crystal  space group  method  ΔG(*OH) [eV]  reaction free energy of the OH* → O* step [eV]  absolute difference between 1.6 eV and the free energy change of the OH-to-O step [eV]
cadmium metatantalate (CdTa₂O₆)  Pbcn  r²SCAN  1.87  2.44  0.84